We ran r2SCAN on Ca2ScTcO6 (P2_1/c, #14) and found that its saturation magnetisation μ_0M_s is 0.20 T and its degree of spin polarisation at the Fermi energy is 100 %. When La2SnGe (P2_1/m, #11) is calculated with r2SCAN, the bare intraband plasma frequency ħω_p is 2.81 eV, the smallest principal value of unscreened ħω_p is 1.38 eV, the lowest plasmon energy ħω_pl is 12.75 eV, the total solar absorptance of an opaque surface is 53 %, the daylight transmission at 10 nm thickness is 29 % and the energy width ΔE of the hyperbolic window is 0.12 eV. We ran HSEsol on MgHfF6 (Fm-3m, #225) and found that its average volume per atom is 15.5 A^3/atom. We ran HISS on La2VWN4 (Pmmm, #47) (superlattice, 3/3 stacking) and found that its density of states within about 0.4 eV of the Fermi energy is 0.222 states/eV per atom. When Sr5Rh14B10 (Fmmm, #69) is calculated with r2SCAN, the N_4d(E_F) of Sr in states/(eV·Sr atom) is 0.089, the N_4d(E_F) of Rh in states/(eV·Rh atom) is 0.20 and the N_2p(E_F) of B in states/(eV·B atom) is 0.13. We ran r2SCAN on CoGa2Al6 (Immm, #71) and found that its ε_2^inter(3 eV) is 31 and its ε_2^inter(5 eV) is 6.0. We ran PBEsol on a (100) slab of Pd2AuGa2 (P4/mbm, #127) (3.6 Å slab) and found that its surface energy γ is 1.35 J/m^2. When TaRuSi (P-62m, #189) is calculated with r2SCAN, the L* value is 80, the CIE 1976 a* coordinate is -3, the CIELAB b* is 1 and the C* (CIELAB color) is 3. When Pb5SiC2 (R3m, #160) is calculated with PBEsol, the density of states within about 0.2 eV of the Fermi energy is 0.283 states/eV per atom. We ran r2SCAN on Ge substituting for Al in Ag7Al (Fm-3m) (1 in 4) and found that its ΔE_sub is 0.71 eV. We ran r2SCAN on CuNiS2 (P-4m2, #115) and found that its total magnetic moment per atom is 0.00 μB per atom. When K3U2VTe6 (C2/m, #12) is calculated with r2SCAN+rVV10, the VB effective density of states at 300 K is 6.1e+19 per cm³, the separation of the two highest valence bands in the VBM spin channel is 0.15 eV and the ΔE to VB top of opposite spin is 0.96 eV. We ran r2SCAN+rVV10 on NaNpSe2 (R-3m, #166) and found that its average volume per atom is 26.7 A^3/atom. We ran r2SCAN on KLiY2O4 (Cmcm, #63) and found that its formation enthalpy is -3.09 eV per atom. We ran r2SCAN+U on TlCrF3 (P4/mbm, #127) and found that its absolute local spin moment on Cr including SOC is 3.09 μ_B. When Ga2Se2Te (R-3m) (+1% biaxial strain in the (0001) plane) is calculated with r2SCAN+rVV10, the wavenumber of the lowest-lying optical phonon at the Brillouin zone centre (negative if imaginary) is -55.12 1/cm. When Ca3Ag2 (Immm, #71) is calculated with HSE06, the wavenumber of the lowest-lying optical phonon at the Brillouin zone centre (negative if imaginary) is 50.94 1/cm. When MgZnC4N4S4 (I-4, #82) is calculated with TM (remark: doubtful: it relaxed to a cell whose proportions differ from the given one's by over 8%), the CBM effective mass is 2.76 m_0. When the Pb 4f core level of Yb3Pt3TlPb2 (Amm2) (reference: lead, in space group 225) is calculated with r2SCAN, the electron binding energy with the Fermi level taken as zero is 136.58 eV, the core-level shift is -0.32 eV, the initial-state contribution to the core-level shift is -0.27 eV and the screening correction to the initial-state core-level shift is -0.04 eV. When PuCl2F2 (Cmmm, #65) is calculated with r2SCAN+rVV10, the principal EFG component V_zz at the Cl site is -7.39 ×10²¹ V/m², the EFG asymmetry (Cl) is 0.47, the magnitude of e²qQ/h at the Cl site is 14.6 MHz, the position of the highest-frequency peak in the chlorine NQR spectrum is 7.56 MHz, the principal EFG component V_zz at the F site is 3.86 ×10²¹ V/m² and the EFG asymmetry (F) is 0.60. We ran r2SCAN on a (001) slab of LaPdAs2 (Cmcm, #63) (terminated by LaPdAs2 over LaPdAs2) and found that its vacuum work function is 3.88 eV. When CdZnGe2P4 (I-4, #82) is calculated with r2SCAN+SOC, the intrinsic σ/τ along the a axis at 900 K is 0.0022 ×10¹⁸ per Ω m s and the undoped electrical conductivity over relaxation time along the c axis at 900 K is 0.0021 ×10¹⁸ per Ω m s. We ran PBEsol on Ta3NbMo2 (P4/mmm) and found that its wavenumber of the lowest-lying optical phonon at the Brillouin zone centre (negative if imaginary) is 60.13 1/cm, its ρ_ab (phonon-limited, 300 K) is 10.08 uOhm cm, its phonon contribution to the c-axis resistivity at 300 K is 15.47 uOhm cm, its λ is 0.618 and its electron mean free path at 300 K is 6.396 nm. When Cd4Hg2STe5 (P3m1) (+1% biaxial strain in the (0001) plane) is calculated with r2SCAN (remark: without LO-TO splitting), the highest phonon wavenumber at q = 0 (without LO–TO splitting) is 260 1/cm.